Calculated properties

compound & space group & method & result \\
\hline
monoclinic Rb$_{2}$MgThTe$_{4}$ & #10 & r2SCAN+rVV10 & mean Rb Bader volume 29.9 Å^3; mean Mg Bader volume 7.4 Å^3; mean Th Bader volume 24.0 Å^3; mean Te Bader volume 51.2 Å^3 \\
tetragonal LaRhSi & #129 & r2SCAN & mean La Bader volume 27.2 Å^3; mean Rh Bader volume 18.3 Å^3; mean Si Bader volume 20.7 Å^3 \\
CaPd3Sn2 & P6/mmm & r2SCAN & mean Ca Bader volume 15.4 Å^3; mean Pd Bader volume 22.4 Å^3; mean Sn Bader volume 20.8 Å^3 \\
orthorhombic Y$_{4}$Cu$_{3}$Zn & #47 & r2SCAN & mean Y Bader volume 16.9 Å^3; mean Cu Bader volume 25.3 Å^3; mean Zn Bader volume 25.9 Å^3 \\
LaMg4Rh2 & P42/mnm & r2SCAN & mean La Bader volume 23.1 Å^3; mean Mg Bader volume 8.3 Å^3; mean Rh Bader volume 43.5 Å^3 \\
cubic TaNi$_{2}$Zn & #225 & r2SCAN & mean Ta Bader volume 13.5 Å^3; mean Ni Bader volume 13.0 Å^3; mean Zn Bader volume 11.8 Å^3 \\
tetragonal Ti$_{11}$Ni$_{4}$ & #136 & r2SCAN & mean Ti Bader volume 13.0 Å^3; mean Ni Bader volume 19.8 Å^3 \\
orthorhombic Sr$_{4}$CuIn$_{3}$ & #25 & r2SCAN & mean Sr Bader volume 24.2 Å^3; mean Cu Bader volume 37.0 Å^3; mean In Bader volume 47.2 Å^3 \\
tetragonal Ca$_{2}$Ni$_{3}$RhSb$_{4}$ & #115 & r2SCAN & mean Ca Bader volume 14.2 Å^3; mean Ni Bader volume 16.2 Å^3; mean Rh Bader volume 21.6 Å^3; mean Sb Bader volume 25.6 Å^3 \\
YCu5Au7 & Imm2 & r2SCAN & mean Y Bader volume 14.6 Å^3; mean Cu Bader volume 11.5 Å^3; mean Au Bader volume 19.7 Å^3 \\
tetragonal Y$_{2}$FePdC & #123 & r2SCAN & mean Y Bader volume 15.2 Å^3; mean Fe Bader volume 16.6 Å^3; mean Pd Bader volume 29.6 Å^3; mean C Bader volume 14.2 Å^3 \\
monoclinic NaCuUSe$_{4}$ & #11 & r2SCAN & mean Na Bader volume 10.6 Å^3; mean Cu Bader volume 13.9 Å^3; mean U Bader volume 19.8 Å^3; mean Se Bader volume 30.9 Å^3 \\
HfCo5B2 & Immm & r2SCAN & mean Hf Bader volume 12.5 Å^3; mean Co Bader volume 10.7 Å^3; mean B Bader volume 8.8 Å^3 \\
cubic ScRhIrIn & #216 & r2SCAN & mean Sc Bader volume 9.6 Å^3; mean Rh Bader volume 18.9 Å^3; mean Ir Bader volume 22.3 Å^3; mean In Bader volume 15.0 Å^3 \\
V5W4Mo & P4/mmm & r2SCAN & mean V Bader volume 10.3 Å^3; mean W Bader volume 18.7 Å^3; mean Mo Bader volume 17.6 Å^3 \\
LaY5Al6 & Immm & r2SCAN & mean La Bader volume 24.8 Å^3; mean Y Bader volume 17.8 Å^3; mean Al Bader volume 29.1 Å^3 \\